Computed values

crystal; space group; method; result
TlBi2O4Br; Amm2, #38; r2SCANh; cell volume (16 atoms) 292.6 Å³
WNbO4; Cmmm; DFT (PBEsol); "cell volume 135.6 Å³; number of formula units Z 2"
LiH (lithium hydride); P63/mmc, #194; DFT (PBEsol); "cell volume 36.67 Å³; number of atoms in the cell 4"
Ni2SeO; P4/mmm, #123; DFT (PBEsol); "cell volume 48.40 Å³; number of formula units Z 1"
PrRh2Si2; I4/mmm; SevenNet-l3i5 (machine-learned potential); "cell volume 174.3 Å³; number of formula units Z 2"
wurtzite GeC; -; PET-OMAD-S (machine-learned potential); "cell volume 47.57 Å³; number of atoms in the cell 4; volume per atom 11.89 Å³"
Y6NiSi2 (yttrium nickel silicide); P-62m, #189; MACE-MPA-0 (machine-learned potential); "cell volume (Z = 1) 220.3 Å³; volume per atom 24.48 Å³"
Ge3Sn; P3m1, #156; DFT (PBE); "cell volume 215.1 Å³; number of formula units Z 2; volume per atom 26.88 Å³"
Nb8Rh; I4/mmm; r2SCAN+rVV10; "cell volume 311.7 Å³; number of formula units Z 2"
LiAsF6; Fm-3m, #225; DFT (r2SCAN); "cell volume 421.9 Å³; number of formula units Z 4"
Tl5As (thallium arsenide); C2/m, #12; DFT (r2SCAN); "cell volume (12 atoms) 350.6 Å³; volume per atom 29.22 Å³"
CoNiGe2 (cobalt nickel germanide); Pmc21, #26; DFT (PBE); "cell volume (Z = 2) 108.0 Å³; volume per atom 13.50 Å³"
ordered Mg0.125Cd0.375Zn0.5Se; P3m1, #156; DFT (PBE); "cell volume 420.5 Å³; number of atoms in the cell 16"
Ti2NbN3 (titanium niobium nitride); P-3m1, #164; BLYP; "cell volume 62.19 Å³; number of formula units Z 1"
tetragonal Na3PS4; P-421c, #114; DFT (r2SCAN); "cell volume 340.8 Å³; number of atoms in the cell 16; volume per atom 21.30 Å³"
LuTaO4 (lutetium tantalum oxide); Cmc21, #36; DFT (PBEsol); cell volume (24 atoms) 312.2 Å³
CaY3; P4/mmm; PET-OMat-S (machine-learned potential); cell volume (Z = 1) 138.7 Å³
TiGe2O6; C2/c, #15; revTPSS; "cell volume 466.3 Å³; number of formula units Z 4"
Al4N2AsSb; Pmm2, #25; PET-MAD-S 1.6 (machine-learned potential); "cell volume 132.1 Å³; number of formula units Z 1"
CdZn5S6; P3m1; DFT-LDA; "cell volume 232.7 Å³; number of atoms in the cell 12"
KGdIr2S6 (potassium gadolinium iridium sulfide); P4/mmm, #123; DFT (PBE); cell volume (Z = 1) 204.6 Å³
Ni2GaP (nickel gallium phosphide); P21/c, #14; MACE-MPA-0 (machine-learned potential); "cell volume 204.3 Å³; number of atoms in the cell 16; volume per atom 12.77 Å³"
Zr2IrPt intermetallic; Amm2, #38; DFT (r2SCAN); cell volume (8 atoms) 150.0 Å³
In2GaAlAs4; I-4; DFT (r2SCAN); "cell volume 407.2 Å³; number of formula units Z 2"